First-principles data

Formula, Symmetry, Functional, Result
triclinic C7H12N2O2, "P-1, No. 2", r2SCAN+rVV10, volume of the unit cell (Z = 2) 364.3 Å³
GeSiO4, F222, SevenNet-l3i5+D3(BJ) (machine-learned potential), volume of the unit cell (48 atoms) 723.5 Å³
monoclinic Ti2LaKO6, "C2/m, No. 12", DFT-r2SCAN, volume of the unit cell 338.1 Å³; number of formula units Z 2
delta-HfN, -, DFT-r2SCAN, volume of the unit cell (Z = 4) 92.67 Å³